Simulation summary

At the r2SCAN+rVV10 level, CaSn3I8 (R-3m) shows a theoretical density of 4.81 g cm⁻³, an energy relative to competing phases of 1 meV per atom and an E_coh per atom of 2.87 eV/atom.
According to DFT (PBE), Ti2VB6 (P6/mmm) has a theoretical density of 4.70 g cm⁻³, an energy relative to competing phases of 3 meV per atom, an E_coh per atom of 6.89 eV/atom and a total DOS at the Fermi energy of 0.31 per eV per atom.
At the r2SCAN meta-GGA level, TlCuS (P4/nmm) shows a theoretical density of 7.79 g cm⁻³, an energy relative to competing phases of 22 meV per atom and an E_coh per atom of 3.31 eV/atom.
At the DFT (PBE) level, CsTe (Pnma) shows a theoretical density of 4.05 g cm⁻³, an energy relative to competing phases of 45 meV per atom, an E_coh per atom of 2.42 eV/atom and a total DOS at the Fermi energy of 0.13 per eV per atom.
According to r2SCAN+U, CsK2MoF6 (F-43m) has a theoretical density of 3.68 g cm⁻³.
At the rev-vdW-DF2 level, FeOCl-type TiNI shows a theoretical density of 5.01 g cm⁻³.
According to r2SCAN meta-GGA, Li3Pt2Sb2 (I-42d) (spin-paired calculation) has a theoretical density of 9.08 g cm⁻³, an E_coh per atom of 3.76 eV/atom and a total DOS at the Fermi energy of 0.41 per eV per atom.
According to DFT (PBE), TmNiBe2 (R-3m) has a theoretical density of 7.69 g cm⁻³ and a total DOS at the Fermi energy of 0.52 per eV per atom.
According to r2SCAN meta-GGA, Co3Zn (P63/mmc) has a theoretical density of 8.83 g cm⁻³, an energy relative to competing phases of 73 meV per atom, an E_coh per atom of 3.86 eV/atom and a total DOS at the Fermi energy of 0.88 per eV per atom.
In the lab, PtAl (P213) shows a density of 12.8 g/cm³ (X-ray). At the r2SCAN meta-GGA level, B20 PtAl (spin-paired calculation) shows a theoretical density of 12.70 g cm⁻³, an E_coh per atom of 5.75 eV/atom and a total DOS at the Fermi energy of 0.143 per eV per atom.
According to r2SCAN+U, Ca2Fe7O12 (C2/m) has a theoretical density of 4.43 g cm⁻³ and an energy relative to competing phases of 79 meV per atom.
According to r2SCAN meta-GGA, Li5O2Cl (Imm2) has a theoretical density of 1.99 g cm⁻³ and an energy relative to competing phases of 62 meV per atom.
According to r2SCAN meta-GGA, SbOI (P21) has a theoretical density of 4.74 g cm⁻³, an energy relative to competing phases of 37 meV per atom and an E_coh per atom of 3.14 eV/atom.
At the r2SCAN meta-GGA level, LaAu2Ge2 (I4/mmm) (spin-paired calculation) shows a theoretical density of 10.75 g cm⁻³, an E_coh per atom of 4.35 eV/atom and a total DOS at the Fermi energy of 0.27 per eV per atom.
As measured, unstrained ScN (cubic, Fm-3m) has a density of 4.21 g/cm³ (theoretical (fully dense) density). At the DFT (PBEsol) level, rocksalt ScN (+1.5% equibiaxial strain in (001)) shows a theoretical density of 4.299 g cm⁻³, an average nearest-neighbor distance ⟨dNN⟩ of 2.217 angstrom, a d_min(N–first shell) of 2.217 angstrom, a longest N–X distance (X = first-shell neighbor) of 2.267 angstrom and a strain component in the direction normal to (001) of -0.726 %.
Experimentally, Cr2UO6 (phase not stated) has a density of 7.31 g/cm³ (calculated from X-ray cell, powder X-ray diffraction). According to r2SCAN meta-GGA, Cr2UO6 (P-31m) has a theoretical density of 7.29 g cm⁻³ and an E_coh per atom of 6.09 eV/atom.
At the r2SCAN meta-GGA level, Li10N3Br (P-6m2) shows a theoretical density of 1.76 g cm⁻³, an energy relative to competing phases of -4 meV per atom and an E_coh per atom of 2.89 eV/atom.
At the DFT (PBE) level, HfCo3 (Pm-3m) shows a theoretical density of 11.38 g cm⁻³, an energy relative to competing phases of 84 meV per atom, an E_coh per atom of 5.57 eV/atom and a total DOS at the Fermi energy of 1.18 per eV per atom.
According to r2SCAN meta-GGA, CaBiO2Br (I4mm) has a theoretical density of 6.06 g cm⁻³, an energy relative to competing phases of 11 meV per atom and an E_coh per atom of 4.39 eV/atom.
Experiment gives Fe2SiO4 (fayalite, Pnma) a density of 4.35 g/cm³ (293 K). According to r2SCAN meta-GGA, Fe2SiO4 (R3m) has a theoretical density of 4.93 g cm⁻³, an energy relative to competing phases of 77 meV per atom and an E_coh per atom of 5.66 eV/atom.
At the DFT (PBE) level, SrSnTe2 (P212121) shows a theoretical density of 5.25 g cm⁻³, an energy relative to competing phases of 15 meV per atom and an E_coh per atom of 3.41 eV/atom.
At the r2SCAN meta-GGA level, ScCo4Si2 (P42/mnm) (spin-paired calculation) shows a theoretical density of 6.58 g cm⁻³, an E_coh per atom of 5.04 eV/atom and a total DOS at the Fermi energy of 0.62 per eV per atom.
At the r2SCAN meta-GGA level, K3In3Bi2 (P-6m2) shows a theoretical density of 4.811 g cm⁻³, an average nearest-neighbor distance ⟨dNN⟩ of 3.309 angstrom, a lattice parameter a of 5.782 angstrom, a unit-cell parameter c of 10.49 angstrom and a mean first-shell distance at the In site of 3.547 angstrom.
At the r2SCAN+rVV10 level, Tl2Cd3Te4 (P-3m1) shows a theoretical density of 6.84 g cm⁻³, an energy relative to competing phases of 38 meV per atom and an E_coh per atom of 2.49 eV/atom.
At the LAK level, Cs4Ba3Mg10P10 (Amm2) shows a theoretical density of 3.35 g cm⁻³ and an energy relative to competing phases of 32 meV per atom.
In the lab, PdS2 (Pbca) shows a density of 4.71 g/cm³ (orthorhombic). According to r2SCAN+rVV10, orthorhombic PdS2 has a theoretical density of 4.95 g cm⁻³, an energy relative to competing phases of -30 meV per atom and an E_coh per atom of 3.88 eV/atom.
According to DFT (PBE), OsSeS (P213) has a theoretical density of 10.06 g cm⁻³, an energy relative to competing phases of 18 meV per atom, an E_coh per atom of 4.95 eV/atom and a total DOS at the Fermi energy of 0.035 per eV per atom.
At the r2SCAN+rVV10 level, Sr3Ga2O5(OH)2·2H2O (C2) (spin-paired calculation) shows a theoretical density of 4.32 g cm⁻³ and an E_coh per atom of 4.56 eV/atom.
Experimentally, NiSi (orthorhombic, Pnma) has a density of 5.97 g/cm³ (calculated from X-ray lattice constants). According to r2SCAN+rVV10, NiSi (Pmmn) has a theoretical density of 6.42 g cm⁻³, an energy relative to competing phases of 56 meV per atom, an E_coh per atom of 5.30 eV/atom and a total DOS at the Fermi energy of 0.25 per eV per atom.
According to r2SCAN meta-GGA, Cs6Gd4O9 (P-3) has a theoretical density of 5.77 g cm⁻³, an energy relative to competing phases of 53 meV per atom and an E_coh per atom of 4.90 eV/atom.
According to r2SCAN meta-GGA, K4Mn3Br12 (I4/m) has a theoretical density of 3.70 g cm⁻³, an energy relative to competing phases of 11 meV per atom and an E_coh per atom of 2.97 eV/atom.
At the r2SCAN meta-GGA level, LaCO (C2/m) shows a theoretical density of 5.34 g cm⁻³, an energy relative to competing phases of 27 meV per atom and an E_coh per atom of 6.92 eV/atom.